Computed values

We ran OFR2 on LuCoAl2 (space group Cmcm) and found that its N(E) within ~0.2 eV of E_F is 0.658 states/eV per atom. We ran DFT-r2SCAN on Cu5InAl4 (space group P4/mmm, tetragonal) and found that its N(E) within ~0.2 eV of E_F is 0.260 states/eV per atom. We ran DFT (LDA) on Ta2NbAsP2 (space group Amm2, orthorhombic) (-3% strain along the [001] axis, no transverse cell relaxation) and found that its N(E) within ~0.2 eV of E_F is 0.158 states/eV per atom, its E_strained − E_unstrained is 13.96 meV per atom and its tension-positive uniaxial stress is -9.560 GPa. When Mn2AlGe (space group I4mm, tetragonal) ([110] axis strained uniaxially by +2%) is calculated with DFT-r2SCAN (remark: doubtful: the average over energy may be far from the value at the Fermi level itself, and can even change the other way), the N(E) within ~0.2 eV of E_F is 0.604 states/eV per atom. We ran vdW-DF2 on HfIrGa (space group F-43m, cubic) (fixed HfIrSn cell) and found that its N(E) within ~0.2 eV of E_F is 1.806 states/eV per atom and its mean Fermi velocity ⟨v_F⟩ is 1.925 10⁵ m/s. When Zr3Sc2Zn (space group P4/mmm, tetragonal) is calculated with r2SCAN+SOC, the N(E) within ~0.2 eV of E_F is 1.175 states/eV per atom. We ran DFT-HSE06 on an AuCu(110) slab (space group Pm-3m, cubic) (10.8 Å thick) and found that its N(E) within ~0.2 eV of E_F is 0.212 states/eV per atom. When BaSb (space group C2/m, monoclinic) is calculated with DFT-PBEsol, the N(E) within ~0.2 eV of E_F is 0.261 states/eV per atom, the mean Fermi velocity ⟨v_F⟩ is 2.770 10⁵ m/s, the arithmetic mean of the Voigt and Reuss shear moduli is 15.56 GPa, the Young's modulus E in the Hill approximation is 40.07 GPa, the total energy with respect to the P-62m structure is 26.52 meV per atom and the Hill-averaged Poisson ratio is 0.287. When ZrTaSe3Te (space group P3m1, trigonal) (4 GPa) is calculated with optB88-vdW, the N(E) within ~0.2 eV of E_F is 0.748 states/eV per atom. When a Ni6Cu5Al(001) slab (space group Immm, orthorhombic) (10.7 Å thick) is calculated with DFT-r2SCAN, the N(E) within ~0.2 eV of E_F is 0.932 states/eV per atom. When Ir7Ga (space group Fm-3m) is calculated with DFT (LDA), the N(E) within ~0.2 eV of E_F is 0.938 states/eV per atom. We ran DFT-PBEsol on Al4NP2As (space group Pmm2, orthorhombic) and found that its N(E) within ~0.2 eV of E_F is 0.039 states/eV per atom. When Ga4PN2Sb (space group P-4m2, tetragonal) is calculated with HSE12, the N(E) within ~0.2 eV of E_F is 0.157 states/eV per atom. When the (100) surface of CaZn3Ge2 (space group C2/m) (21.5 Å film) is calculated with DFT (LDA), the N(E) within ~0.2 eV of E_F is 0.277 states/eV per atom. When Nb2Ni (space group Fmmm) is calculated with rVV10, the N(E) within ~0.2 eV of E_F is 0.853 states/eV per atom and the mean Fermi velocity ⟨v_F⟩ is 4.105 10⁵ m/s. When ZnMoN2 (space group P63mc, hexagonal) ((10-10) in-plane biaxial strain of +2%) is calculated with DFT (LDA), the N(E) within ~0.2 eV of E_F is 0.040 states/eV per atom. When a LaIrGeN(100) slab (space group P4/nmm, tetragonal) (12.1 Å thick) is calculated with DFT-HSE06, the N(E) within ~0.2 eV of E_F is 0.198 states/eV per atom. When Cu4AuSn (space group C2) is calculated with DFT-r2SCAN, the N(E) within ~0.2 eV of E_F is 0.255 states/eV per atom. We ran r2SCAN+D3(BJ) on TaS3 (space group Cmcm, orthorhombic) and found that its N(E) within ~0.2 eV of E_F is 0.214 states/eV per atom. We ran LDA+U on DyRuSi3 (space group I4mm, tetragonal) (remark: doubtful) and found that its N(E) within ~0.2 eV of E_F is 0.379 states/eV per atom. When the (100) surface of W2IrRh (space group I4/mmm) (3.9 Å film) is calculated with DFT-r2SCAN, the N(E) within ~0.2 eV of E_F is 0.839 states/eV per atom. When TiAgCu2 (space group I4/mmm, tetragonal) (fixed TiRhCu2 cell) is calculated with HISS+SOC, the N(E) within ~0.2 eV of E_F is 0.241 states/eV per atom and the mean Fermi velocity ⟨v_F⟩ is 6.467 10⁵ m/s. We ran DFT-PBEsol on La2Cr2CSi2 (space group I4/mmm, tetragonal) (4 GPa) and found that its N(E) within ~0.2 eV of E_F is 0.887 states/eV per atom. We ran DFT-r2SCAN on Co2Pt3Ni2 (space group R3m) and found that its N(E) within ~0.2 eV of E_F is 1.003 states/eV per atom, its spin polarization near the Fermi level is -67.15 % and its highest spin magnetic moment among all atomic sites is 2.115 μB.